Computed values

r2SCAN+rVV10 run on Rh(110)/1L-SnS contact (remark: the sheet didn't stay whole) finished: unrelaxed work of separation = 3.524 J/m², spacing = 1.607 Å, work function of the contact = 4.520 eV
r2SCAN+rVV10 run on Ru(0001)/1L-GaS contact finished: unrelaxed work of separation = 1.291 J/m², spacing = 2.239 Å, work function of the contact = 5.149 eV, change of vacuum level on adding the sheet = -0.695 eV
r2SCAN+rVV10 run on monolayer antimonene on In(101) finished: unrelaxed work of separation = 0.481 J/m², spacing = 3.03 Å, work function of the contact = 3.90 eV, change of vacuum level on adding the sheet = 0.129 eV
r2SCAN+rVV10 run on Hf(0001)/1L-WSSe (Se side down) contact finished: unrelaxed work of separation = 1.800 J/m², spacing = 2.076 Å, work function of the contact = 4.519 eV, change of vacuum level on adding the sheet = 0.146 eV
r2SCAN+rVV10 run on ZrTe2/1L-InSe contact finished: unrelaxed work of separation = 0.279 J/m², spacing = 3.22 Å, work function of the contact = 5.05 eV, change of vacuum level on adding the sheet = -0.0161 eV
r2SCAN+rVV10 run on monolayer WSi2N4 on Ir(100) finished: unrelaxed work of separation = 0.534 J/m², spacing = 3.185 Å, work function of the contact = 5.743 eV, change of vacuum level on adding the sheet = -1.015 eV
r2SCAN+rVV10 run on Ta(111)/1L-ZrSe2 contact (remark: the sheet didn't stay whole) finished: unrelaxed work of separation = 2.21 J/m², spacing = 1.77 Å, work function of the contact = 3.78 eV, change of vacuum level on adding the sheet = 1.27 eV
r2SCAN+rVV10 run on Pt(100)/1L-ZrSe3 contact (remark: the sheet didn't stay whole) finished: unrelaxed work of separation = 2.093 J/m², spacing = 2.262 Å, work function of the contact = 5.811 eV, change of vacuum level on adding the sheet = -0.902 eV
r2SCAN+rVV10 run on Bi(0001)/1L-MoTe2 contact finished: unrelaxed work of separation = 0.302 J/m², spacing = 3.43 Å, work function of the contact = 4.22 eV, change of vacuum level on adding the sheet = -0.195 eV
r2SCAN+rVV10 run on Mo(111)/1L-PtTe2 contact (remark: the sheet didn't stay whole) finished: unrelaxed work of separation = 2.69 J/m², spacing = 1.83 Å, work function of the contact = 4.06 eV, change of vacuum level on adding the sheet = 0.639 eV
r2SCAN+rVV10 run on Ir(110)/1L-PtTe2 contact finished: unrelaxed work of separation = 2.310 J/m², spacing = 2.108 Å, work function of the contact = 4.925 eV
r2SCAN+rVV10 run on Ti3C2Cl2/1L-WSSe (Se side down) contact finished: unrelaxed work of separation = 0.289 J/m², spacing = 3.373 Å, work function of the contact = 4.536 eV, change of vacuum level on adding the sheet = 0.800 eV
r2SCAN+rVV10 run on 1T-TaS2/1L-antimonene contact finished: unrelaxed work of separation = 0.280 J/m², spacing = 3.31 Å, work function of the contact = 5.19 eV, change of vacuum level on adding the sheet = -0.442 eV
r2SCAN+rVV10 run on W(111)/1L-SnS2 contact (remark: the sheet didn't stay whole) finished: unrelaxed work of separation = 7.55 J/m², spacing = 1.20 Å, work function of the contact = 4.24 eV, change of vacuum level on adding the sheet = 1.69 eV
r2SCAN+rVV10 run on Ag(110)/1L-MoTe2 contact finished: unrelaxed work of separation = 0.788 J/m², spacing = 2.65 Å, work function of the contact = 4.13 eV
r2SCAN+rVV10 run on monolayer GaSe on VN(100) finished: unrelaxed work of separation = 0.374 J/m², spacing = 3.28 Å, work function of the contact = 3.81 eV, change of vacuum level on adding the sheet = 0.134 eV
r2SCAN+rVV10 run on Pt(110)/1L-WSSe (S side down) contact finished: unrelaxed work of separation = 1.49 J/m², spacing = 2.18 Å, work function of the contact = 5.41 eV, change of vacuum level on adding the sheet = -1.25 eV
r2SCAN+rVV10 run on Pb(100)/1L-InSe contact finished: unrelaxed work of separation = 0.320 J/m², spacing = 3.199 Å, work function of the contact = 3.954 eV, change of vacuum level on adding the sheet = 0.301 eV
r2SCAN+rVV10 run on Nb(110)/1L-MoSSe (S side down) contact finished: unrelaxed work of separation = 2.126 J/m², spacing = 2.19 Å, work function of the contact = 4.723 eV, change of vacuum level on adding the sheet = -0.491 eV
r2SCAN+rVV10 run on monolayer Bi2Se3 on Cu(100) (remark: the sheet didn't stay whole) finished: unrelaxed work of separation = 1.78 J/m², spacing = 2.05 Å, work function of the contact = 4.64 eV
r2SCAN+rVV10 run on monolayer PbI2 on Tl(10-10) finished: unrelaxed work of separation = 0.261 J/m², spacing = 3.225 Å, work function of the contact = 3.658 eV, change of vacuum level on adding the sheet = 0.079 eV
r2SCAN+rVV10 run on Sb(01-12)/1L-PtS2 contact finished: unrelaxed work of separation = 0.397 J/m², work function of the contact = 4.301 eV, change of vacuum level on adding the sheet = 0.622 eV
r2SCAN+rVV10 run on NbN(100)/1L-Bi2Te3 contact finished: unrelaxed work of separation = 0.957 J/m², spacing = 2.887 Å, work function of the contact = 3.213 eV, change of vacuum level on adding the sheet = 0.889 eV
r2SCAN+rVV10 run on Au(110)/1L-GaSe contact finished: unrelaxed work of separation = 0.596 J/m², spacing = 2.60 Å, work function of the contact = 5.007 eV, change of vacuum level on adding the sheet = -0.863 eV